First-principles data

r2SCAN gives Y$_4$CSe$_2$S (P2/m, monoclinic) a unit cell volume (8 atoms) of 171.5 Å³. optB88-vdW gives B2AsP (P-4m2) a unit-cell volume of 51.24 Å³ and a number of atoms in the cell of 4. r2SCAN+rVV10 predicts that Sr3SnTe4 (P4/mmm) has a unit-cell volume of 286.9 Å³ and a number of atoms in the cell of 8. r2SCAN+rVV10 gives Rb2Cu2HfSe4 (C2/m) a volume of the conventional unit cell (Z = 2) of 431.5 Å³. SCAN gives Tl4CdI6 (P4/mnc) a cell volume (Z = 2) of 836.0 Å³. PBE gives BeBC (P-3m1) a unit cell volume (Z = 2) of 39.54 Å³. PBE predicts that Co$_2$YSi$_2$ (I4/mmm, tetragonal) has a unit-cell volume of 146.6 Å³ and a number of formula units Z of 2. vdW-DF-C09 gives MnP-type nickel monogermanide a unit cell volume (8 atoms) of 107.2 Å³. r2SCAN predicts that Ga$_2$Ge (P4/mmm, tetragonal) has a volume of the unit cell of 57.36 Å³ and a number of formula units Z of 1. PBEsol gives thortveitite-type magnesium diarsenate a unit cell volume (Z = 2) of 265.6 Å³. LDA predicts that Ca2ZrPbO6 (P4/mmm) has a unit-cell volume (Z = 1) of 138.8 Å³. PBE+D3(BJ) predicts that HfCSi$_2$Te$_8$ (P3m1, trigonal) has a unit-cell volume of 644.3 Å³ and a number of atoms in the cell of 12. HSE06 gives SnAuAg$_4$ (C2, monoclinic) a cell volume (Z = 2) of 221.9 Å³. SCAN+rVV10 predicts that B6Ge (R-3m) has a unit cell volume (hexagonal axes, 42 atoms) of 395.7 Å³ and a volume per atom of 9.422 Å³. PBEsol predicts that MoAl5 (P6322) has a volume of the unit cell of 182.0 Å³ and a number of atoms in the cell of 12. GFN1-xTB (tight binding) gives PbGeSi14 (P-42m) a unit cell volume (16 atoms) of 370.0 Å³. PBE gives Al$_5$Ti$_2$Si (P4/mmm, tetragonal) a cell volume V of 124.0 Å³ and a number of atoms in the cell of 8. r2SCANh gives NiPb$_{26}$S$_{27}$ (R3m, rhombohedral) a volume of the conventional unit cell (hexagonal axes, Z = 3) of 4230 Å³. r2SCAN predicts that TiCr$_2$Se$_4$ (C2/m, monoclinic) has a unit cell volume (Z = 2) of 284.5 Å³. PBEsol gives Ni$_2$LaSbC (Cmcm, orthorhombic) a cell volume V of 328.3 Å³ and a number of formula units Z of 4. PBE predicts that VBO4 (I-4) has a volume of the unit cell (12 atoms) of 183.5 Å³. r2SCAN gives PtPd$_6$Ta$_2$ (C2/m, monoclinic) a unit-cell volume of 276.5 Å³ and a number of formula units Z of 2. r2SCAN+SOC gives Au$_6$PdCd (I4/mmm, tetragonal) a unit-cell volume (Z = 2) of 275.9 Å³. PBEsol+U gives rutile NiF2 (P42/mnm) (remark: not the ground state) a unit cell volume of 67.10 Å³, a number of formula units Z of 2 and a volume per atom of 11.18 Å³. r2SCAN predicts that Ti$_3$ScS$_6$ (P$\bar{1}$, triclinic) has a cell volume of 192.2 Å³, a number of formula units Z of 1 and a volume per atom of 19.22 Å³. PBEsol gives Ti2WAl5 (P4/mmm) a cell volume (Z = 1) of 122.9 Å³. r2SCAN gives B2 RuV a unit-cell volume of 26.92 Å³ and a number of atoms in the cell of 2. PET-OMat-S (machine-learned potential) gives Cu$_9$CrSc$_2$ (P4/mmm, tetragonal) a unit-cell volume (Z = 1) of 167.1 Å³. PBE predicts that NbKSe$_2$ (P6$_3$/mmc, hexagonal) has a unit cell volume (Z = 2) of 185.8 Å³. r2SCAN gives AgLuSi (P$\bar{6}$2m, hexagonal) a volume of the unit cell of 169.7 Å³ and a number of atoms in the cell of 9. r2SCAN+U predicts that MnNaIO$_6$ (P312, trigonal) has a volume of the conventional unit cell of 112.0 Å³, a number of formula units Z of 1 and a volume per atom of 12.44 Å³. r2SCAN predicts that RbRe3As2 (C2/m) has a volume of the conventional unit cell (24 atoms) of 507.4 Å³ and a volume per atom of 21.14 Å³.